* BaLuAl4Ge4 (P2/m): SevenNet-0 (machine-learned potential) cell volume (10 atoms) 229.6 Å³
* Y2MnCrO7 (Imma): r2SCAN+U cell volume 489.7 Å³, number of atoms in the cell 44